Computed values

When hole transport in AgGa2AsSe2 (I-4m2) is calculated with r²SCAN+SOC (remark: The undoped crystal's own electrons and holes change the coefficient by 10 μV/K or more up to 10¹⁹ per cm³ at 600 K and up to 10¹⁹ at 900 K, and the second set's often at heavier doping and lower temperature too. Those values, of which some even have their sign reversed, hang on the gap, and on giving electrons and holes the same relaxation time. r2SCAN usually makes a gap too narrow. HSE06 gives these bands a gap of 0.84 eV), the thermoelectric power at 900 K and a carrier density of 1e+18 cm⁻³ is -135 μV/K, the thermoelectric power at 900 K and a carrier density of 1e+19 cm⁻³ is 178 μV/K, the thermoelectric power at 900 K and a carrier density of 1e+20 cm⁻³ is 313 μV/K and the thermoelectric power at 900 K and a carrier density of 1e+21 cm⁻³ is 154 μV/K.
When CaCu3Rh4O12 (Im-3) is calculated with r²SCAN, the n(Cu 3d) per atom summed over filled states is 9.1, the centre of gravity of the occupied Cu 3d states with respect to the Fermi energy is -3.46 eV, the n(Rh 4d) per atom summed over filled states is 7.1, the centre of gravity of the occupied Rh 4d states with respect to the Fermi energy is -3.37 eV, the n(O 2p) per atom summed over filled states is 4.9 and the centre of gravity of the occupied O 2p states with respect to the Fermi energy is -4.56 eV.
When Y3Mg3Pt2Al (P-62m) is calculated with r²SCAN, the average Bader charge of Y is 1.62 e, the average Bader charge of Mg is 1.38 e, the average Bader charge of Pt is -2.97 e and the average Bader charge of Al is -3.06 e.
When La2CoAuC (P4/mmm) is calculated with r²SCAN, the La-5d N(EF) per eV per La atom is 0.58, the La-4f N(EF) per eV per La atom is 0.068, the Co-3d N(EF) per eV per Co atom is 0.41, the Au-5d N(EF) per eV per Au atom is 0.068 and the C-2p N(EF) per eV per C atom is 0.068.
We ran r²SCAN+rVV10 on CaTe2F10 (C2/c) and found that its E_hull is 9 meV per atom, its cohesive energy is 3.97 eV/atom, its calculated density is 4.56 g/cm3 and its heat of formation with spin-orbit effects included is -2.717 eV/atom.
We ran r²SCAN+rVV10 on RbNbTe2 (P63/mmc) and found that its calculated density is 6.17 g/cm3, its ΔE vs. competing phases is 83 meV per atom and its cohesive energy is 3.91 eV/atom.
We ran r²SCAN+rVV10 on La4Bi2N (I4/mmm) and found that its average imaginary part of the interband relative permittivity (800–2500 nm) is 15.
We ran r²SCAN+U+rVV10 on CaMn3Cl8 (R-3m) (at a temperature of 300 K) and found that its median group speed of heat-carrying modes in the direction of best heat conduction is 2.0 km s⁻¹ and its τ_median of heat carriers along the axis of largest κ is 5.5 ps.
When rock-salt lead monotelluride is calculated with HSE, the computed minimum vertical gap between the valence and conduction bands is 1.15 eV, the computed energy gap including spin-orbit interaction is 0.19 eV and the computed min. direct gap (incl. SOC) is 0.19 eV. As measured, it has a smallest direct gap of 0.32 eV (rocksalt, 300 K) and a band gap of 0.31 eV (rock salt, 300 K).
We ran r²SCAN+U on SrAg2CrF8 (P2/m) and found that its Ag local moment is -0.30 μB and its Cr local moment is 2.35 μB.
We ran r²SCAN+U shifted to the HSE06 gap on FeV2O6 (P1) and found that its computed offset of the absorption onset above the band gap is 0.15 eV, its photon energy at which the direct absorption coefficient reaches 10 μm⁻¹ is 1.54 eV, its α at 589 nm (direct transitions only) is 0.20 per μm and its ideal solar cell efficiency η (thickness L = 0.5 μm, direct absorption) is 20.4 %.
We ran r²SCAN+rVV10 on Ca3MgTe4 (111) (P4/mmm) (terminated by half a plane of MgTe, with CaTe beneath, from the bulk band edges) and found that its valence band maximum below the vacuum level is 4.8 eV.
When BaAgP (P6_3/mmc) is calculated with HSE, the computed minimum vertical gap between the valence and conduction bands is 1.18 eV and the computed energy gap including spin-orbit interaction is 0.73 eV.
When RbTl2BSe3 (P2_1/m) is calculated with r²SCAN+rVV10, the E_f is -0.6 eV/atom.
When NiPd2CuSn2 (Immm) (on the lattice of NiAu2CuSn2) is calculated with GGA-PBEsol, the average nearest-neighbour interatomic distance is 2.658 Å and the ⟨d⟩ from the Pd site to its 9 NNs is 2.752 Å.
When Li3PuSb2 (P-3m1) is calculated with r²SCAN, the Drude plasma frequency is 0.59 eV, the root-mean-square Fermi velocity is 2.10 ×10⁵ m/s, the product of resistivity and mean free path is 560 ×10⁻¹⁶ Ω m², the ωp,min is 0.35 eV, the maximum plasma frequency is 0.68 eV and the best-axis ρλ is 432 ×10⁻¹⁶ Ω m².
We ran r²SCAN on BaCaAu2In (I-4m2) and found that its 400–700 nm absorption cross section per volume of a sphere in water in the small-particle limit is 28 μm²/μm³ and its 700–1350 nm absorption cross section per volume of a sphere in water in the small-particle limit is 7.0 μm²/μm³.
When Tl2PuSe3 (P2_1/m) is calculated with r²SCAN+rVV10, the computed minimum vertical gap between the valence and conduction bands is 0.24 eV and the computed energy gap including spin-orbit interaction is 0.22 eV.
When Y2NiGa (P4/mmm) is calculated with r²SCAN, the real relative permittivity (n² − k²) at 633 nm is 0.97 and the absorptive part ε2 of the complex permittivity for 633 nm light is 18.
When PdHg (101)/BaWO4 (101) is calculated with r²SCAN+rVV10 (remark: this method failed a lab check: work of separation), the work of separation (WoS) is 0.422 J/m2.
When Sr2Ca6Mn8O21 (P1) is calculated with HSE, the computed energy band gap is 0.0 eV.
When Mg4Hf4Cu3AgZn4 (P-43m) is calculated with r²SCAN (remark: doubtful), the DOS within ~0.4 eV of EF is 0.357 states/eV per atom.
We ran HSE12s on KZn4P3 (R-3m) and found that its computed minimum direct energy gap is 1.414 eV.
We ran GW (G₀W₀@HSE06) on ZnRhF6 (R-3) and found that its Z(VBM) is 0.77 and its quasiparticle residue at the bottom of the conduction band is 0.77.
We ran r²SCAN+rVV10 with HSE06 band edges on TaO2 (100)/Si2CN4 (100) (remark: this method failed a lab check: a barrier's change between two metals on one substrate) and found that its n-type Schottky barrier height is 3.22 eV and its p-type Schottky barrier height is 2.55 eV.
When AlSi (P2_1/m) is calculated with r²SCAN, the E_f is 0.1 eV/atom.
We ran HSE on La3SbO7 (Cmcm) and found that its computed minimum vertical gap between the valence and conduction bands is 4.96 eV, its computed energy gap including spin-orbit interaction is 4.61 eV and its computed min. direct gap (incl. SOC) is 4.94 eV.
We ran r²SCAN on LaAu3 (Fm-3m) and found that its spectral reflectance R(λ) at 450 nm is 50 %, its spectral reflectance R(λ) at 550 nm is 70 %, its spectral reflectance R(λ) at 633 nm is 75 % and its spectral reflectance R(λ) at 650 nm is 75 %.
We ran PET-OMat-S (machine-learned potential) on Ba2CoAl (R3m) (on the lattice of Ba2CoGa) and found that its minimum optical phonon frequency ω_min at the Γ point (imaginary modes negative) is 41.94 1/cm.
When CsCePdCl6 (C2) is calculated with r²SCAN+U, the net spin moment is 0.0 μB/atom.
When KCd2AcF8 (I-4m2) is calculated with r²SCAN, the electron density-of-states effective mass is 0.53 m0, the Nc at room temperature is 9.6e+18 per cm³, the energy offset of the second conduction band from the first is 3.10 eV, the hole mass is 5.1 m0, the hole density-of-states effective mass is 13 m0 and the valence-band effective DOS at room temperature is 1.1e+21 per cm³.
We ran r²SCAN+rVV10 shifted to the HSE06 gap on ScPuCl5 (C2/c) and found that its refractive index at 589 nm for light polarized at 55° to a is 1.43, its b-axis refractive index at 589 nm is 1.58 and its 589 nm refractive index for polarization 33° off the c-axis is 1.83.